monoclinic La6SbAs3S2 (C2/m, monoclinic) | r2SCAN+rVV10 | unscreened plasma energy of the conduction electrons 3.47 eV | smallest principal Drude plasma energy ħω_p 3.38 eV | lowest plasmon energy 1.14 eV | width of the transparency window above the plasmon 0.12 eV | total solar absorptance of an opaque surface 66 % | visible light transmittance of a 10 nm film 53 %
tetragonal W2V2TaSi10 (I4/mmm, tetragonal) | DFT-r2SCAN | ratio of absorption cross-section to particle volume for a small sphere suspended in water at wavelengths of 400 to 700 nm 6.5 μm²/μm³ | ratio of absorption cross-section to particle volume for a small sphere suspended in water at wavelengths of 700 to 1350 nm 6.1 μm²/μm³
triclinic Ga3AlSe2S2Te2 (P1, triclinic) | DFT-r2SCAN | crystallographic density D_x 4.317 g/cm3 | average distance from each atom to its closest neighbor 2.383 Å | cell parameter a 7.196 Å | length of lattice vector b 7.215 Å | cell length c 7.237 Å | mean Ga–neighbor distance (4 nearest neighbors) 2.444 Å
BaGeSe2 (Pmc21) | r2SCAN+rVV10 | K/G 1.70 | compressional wave velocity 3.63 km s⁻¹ | transverse elastic wave velocity v_t 2.08 km s⁻¹ | mean sound speed 2.31 km s⁻¹ | Debye characteristic temperature 225 K | κ_ph,min 0.46 W/m·K
monoclinic Os3RuK2O12 (C2, monoclinic) | DFT-r2SCAN | Ru-projected spin moment magnitude from a calculation with spin-orbit coupling 1.00 Bohr magnetons | Os-projected spin moment magnitude from a calculation with spin-orbit coupling 0.55 Bohr magnetons
orthorhombic ZnCaGeO4 (Cmcm, orthorhombic), at 600 K | DFT-r2SCAN | median mean free path (MFP) of heat-conducting phonons 15 nm | median phonon group velocity (heat-carrying modes) 3.3 km s⁻¹ | median τ_ph (heat carriers) 4.2 ps
YOF, Y migration by the vacancy mechanism, rhombohedral, charge -3 | RPA+ on HSE06's orbitals (remark: not checked against measurements) | migration barrier for the second-shortest hop (3.80 Å) 3.47 eV
Sr3P4O13 (P-1) | DFT-r2SCAN | effective electron mass at 12° to the c direction 0.48 m₀ | electron effective mass at 14° from the normal to the ac plane 0.48 m₀ | effective electron mass at 14° to the a direction 0.53 m₀
orthorhombic Ca3SrTe4 (Cmmm, orthorhombic), at 600 K | r2SCAN+rVV10 | frequency below which phonons contribute 50% of κ_L in 100 nm grains 57 cm-1 | frequency below which phonons contribute 90% of κ_L in 100 nm grains 97 cm-1
rhombohedral Ru3PuBa4O12 (R-3m, rhombohedral) | r2SCAN+U | P(E_F) 100 %
orthorhombic GeRuS (Pmn21, orthorhombic) | r2SCAN+rVV10 | enthalpy of formation -0.51 eV atom⁻¹
triclinic AlRbBr5Cl (P1, triclinic) | DFT-PBEsol | cell volume per atom 37.2 Å^3/atom
(101)-oriented tetragonal BiLiF4 surface (I41/a, tetragonal), 14.3 Å film | SCAN+rVV10 | surface electron affinity (EA) 2.01 eV
orthorhombic Rh2HfSc3 (Pmc21, orthorhombic) | DFT-r2SCAN | real part of the dielectric constant at a wavelength of 633 nm 2.7 | imaginary part of the dielectric constant at a wavelength of 633 nm 18
PdPaBr6 (C2/m) | r2SCAN+rVV10 | Pd-projected spin moment magnitude from a calculation with spin-orbit coupling 0.56 Bohr magnetons
monoclinic NbHfTe4 (C2/m, monoclinic) | r2SCAN+rVV10 | exfoliation energy 22.8 meV/Å^2 | energy of exfoliation 96 meV/atom | exfoliation energy E_exf referenced to a more stable stacking sequence 23.0 meV/Å^2 | density of states D(E_F) of the free-standing layer 0.46 per eV per atom | Φ_monolayer 4.83 eV
(0001)-oriented trigonal Mg10N surface (P-3m1, trigonal) | DFT-r2SCAN | surface formation energy 0.62 J m⁻²
tetragonal SnRu2BaO6 (P4/mmm, tetragonal) | PBEsol+DMFT | largest long-lived d-shell local moment in the paramagnetic state 0.964 Bohr magnetons | max. instantaneous d moment 1.731 Bohr magnetons | quasiparticle mass renormalisation 2.074
film of orthorhombic Ta3N5 (110) on tetragonal AgTcO4 (001) | r2SCAN+rVV10 | separation work 1.01 J m⁻² | shortest film–substrate distance 2.16 Å | dipole potential step across the interface -0.00311 eV
monoclinic CoCa2F6 (P21/c, monoclinic) | r2SCAN+U | average cobalt spin moment with its induced spin polarisation included 3 Bohr magnetons
orthorhombic AgNi2Ba2 (Immm, orthorhombic) | DFT-r2SCAN | avg. Bader vol. (Ba) 27.5 Å³ | avg. Bader vol. (Ni) 21.7 Å³ | avg. Bader vol. (Ag) 25.7 Å³
Ba2Zn4GaAl3 (P-4m2) | DFT-r2SCAN | abs(C_Q) for Ga 18.2 MHz | highest NQR transition frequency for Ga 9.11 MHz
triclinic Sn4CaSe6 (P1, triclinic) | r2SCAN+rVV10 | mean net atomic charge of Ca from Bader analysis 1.51 e | mean net atomic charge of Sn from Bader analysis 0.98 e | mean net atomic charge of Se from Bader analysis -0.91 e
monoclinic V2Mg2CuO8 (P21/c, monoclinic) | r2SCAN and HSE06 | maximum polar-mode LO frequency ω_LO 982 cm-1